N12 gives Rh5Pb3 (space group Cmmm, no. 65) a volume of the unit cell (Z = 2) of 272.8 Å³.

PBEsol gives BaCuCrAs2 (space group I-4m2, no. 119) a unit cell volume of 208.4 Å³, a number of formula units Z of 2 and a volume per atom of 20.84 Å³.

r²SCAN+U gives GdMoO4 (space group I41/amd) a volume of the unit cell (24 atoms) of 354.2 Å³ and a volume per atom of 14.76 Å³.

PBEsol gives Hg3Zn3Se4Te2 (space group Cm, no. 8) a cell volume V of 655.9 Å³ and a number of atoms in the cell of 24.

r2SCAN predicts that RbTmP4O12 (space group P2_1/c, no. 14) has a unit cell volume of 941.8 Å³ and a number of atoms in the cell of 72.

r2SCAN predicts that Zr4O5N2 (space group P1, no. 1) has a conventional cell volume of 526.2 Å³, a number of formula units Z of 4 and a volume per atom of 11.96 Å³.

PBEsol gives Ba2Cd3Ag (space group R-3m, no. 166) a volume of the unit cell (hexagonal axes, Z = 3) of 500.4 Å³ and a volume per atom of 27.80 Å³.

LDA gives Ag2GaAlO4 (space group I-4, no. 82) a cell volume V of 200.5 Å³ and a number of formula units Z of 2.

r²SCAN+rVV10 gives MgSnBi2 (space group P2/m) a volume of the conventional unit cell (8 atoms) of 284.4 Å³.

mBEEF gives Ba2STe (space group R3m, no. 160) a unit cell volume (hexagonal axes) of 610.3 Å³ and a number of atoms in the cell of 12.

r2SCAN predicts that Pd4GeSi (space group P-6) has a conventional cell volume of 262.6 Å³, a number of atoms in the cell of 18 and a volume per atom of 14.59 Å³.

r²SCAN+rVV10 predicts that Ba2CdUS6 (space group C2/m, no. 12) has a volume of the unit cell (Z = 2) of 521.4 Å³.

r2SCAN gives K2LaS2 (space group P-3m1, no. 164) a unit cell volume (5 atoms) of 183.4 Å³ and a volume per atom of 36.69 Å³.

r2SCAN predicts that In2Ga3N5 (space group Cmc21) has a volume of the conventional unit cell of 515.6 Å³ and a number of formula units Z of 4.

PET-OMAD-S (machine-learned potential) predicts that Al3In3Ga2N8 (space group Cm, no. 8) has a volume of the conventional unit cell of 400.2 Å³ and a number of atoms in the cell of 32.

r2SCAN predicts that Zr7Ta8MoC16 (space group P-1) has a unit cell volume of 378.6 Å³ and a number of atoms in the cell of 32.

r2SCAN gives B1 lithium chloride a cell volume (Z = 4) of 132.0 Å³.

PET-OMat-S (machine-learned potential) predicts that Hg7S4Te3 (space group R3m, no. 160) has a volume of the conventional unit cell (hexagonal axes) of 1305 Å³ and a number of atoms in the cell of 42.

r²SCAN+U predicts that LuMoO3 (space group Pnma, no. 62) has a cell volume (20 atoms) of 240.6 Å³.

PET-MAD-S 1.6 (machine-learned potential) predicts that In4AlP3As2 (space group R3m, no. 160) has a volume of the unit cell (hexagonal axes) of 769.9 Å³ and a number of formula units Z of 3.

PBE gives wurtzite indium(III) arsenide (space group P6_3mc, no. 186) a volume of the conventional unit cell of 118.5 Å³ and a number of atoms in the cell of 4.

r2SCAN predicts that Ti4N3SO (space group Cm, no. 8) has a conventional cell volume of 213.2 Å³, a number of formula units Z of 2 and a volume per atom of 11.84 Å³.

PBE gives gallium(III) arsenide (GaAs) a unit cell volume (Z = 4) of 192.0 Å³.

r²SCAN+U predicts that BaInNpBr6 (space group P-31c, no. 163) has a unit cell volume of 744.3 Å³ and a number of atoms in the cell of 18.